We ran DFT (r2SCAN) on RhSc2Lu4O12 in P1 and found that its volume of the conventional unit cell is 231.9 Å³, its number of formula units Z is 1 and its volume per atom is 12.21 Å³.